First-principles data

* zabuyelite (Li$_{2}$CO$_{3}$): r2SCAN cohesive energy 5.22 eV per atom
* C15 LuFe$_{2}$: r2SCAN cohesive energy 4.59 eV per atom
* NaClO$_{3}$ (space group P2$_{1}$3): r2SCAN cohesive energy 2.89 eV per atom
* double perovskite Sr$_{2}$AlNbO$_{6}$: r²SCAN+rVV10 cohesive energy 6.52 eV per atom
* ScNi$_{2}$ (space group Fd-3m): r2SCAN cohesive energy 4.93 eV per atom
* GdPt$_{2}$ (space group Fd-3m): r²SCAN+rVV10 cohesive energy 6.65 eV per atom